{"formula": "sphalerite ZnTe", "xc": "r2SCAN meta-GGA", "unit-cell volume (8 atoms) [Å³]": 228.4, "volume per atom [Å³]": 28.54}
{"formula": "NiCoRuGe6", "sg": "Imm2", "xc": "PET-OMat-S (machine-learned potential)", "unit-cell volume (18 atoms) [Å³]": 288.8, "volume per atom [Å³]": 16.05}
{"formula": "Bi3Sr4Rb3KAs", "sg": "I4mm", "xc": "HSE06 hybrid DFT", "unit-cell volume [Å³]": 1099, "number of atoms in the cell": 24}
{"formula": "CaY2O4", "sg": "Fd-3m", "xc": "r2SCAN meta-GGA", "unit-cell volume [Å³]": 884.8, "number of formula units Z": 8, "volume per atom [Å³]": 15.80}
{"formula": "HfBaLi2S4", "sg": "I-42m", "xc": "r2SCAN+rVV10", "unit-cell volume (Z = 2) [Å³]": 377.9, "volume per atom [Å³]": 23.62}
{"formula": "ordered Hg0.25Cd0.75S0.75Te0.25", "sg": "Cm", "xc": "r2SCAN meta-GGA", "unit-cell volume [Å³]": 443.8, "number of atoms in the cell": 16}
{"formula": "Tl4KCs3O4", "sg": "P1", "xc": "DFT (PBEsol)", "unit-cell volume [Å³]": 320.4, "number of formula units Z": 1}
{"formula": "TiCa6O8", "sg": "Fm-3m", "xc": "r2SCAN meta-GGA", "unit-cell volume (60 atoms) [Å³]": 834.6}
{"formula": "Pd3Pb", "sg": "R-3m", "xc": "r2SCAN meta-GGA", "unit-cell volume (hexagonal axes, Z = 3) [Å³]": 203.4}
{"formula": "AuRhLa2", "sg": "P21/m", "xc": "r2SCAN meta-GGA", "unit-cell volume (8 atoms) [Å³]": 207.9}
{"formula": "CdCu2GeS4", "sg": "P1", "xc": "r2SCAN meta-GGA", "unit-cell volume (16 atoms) [Å³]": 317.3, "volume per atom [Å³]": 19.83}
{"formula": "In3La2Ba", "sg": "P4/mmm", "xc": "DFT (PBE)", "unit-cell volume [Å³]": 201.2, "number of atoms in the cell": 6, "volume per atom [Å³]": 33.53}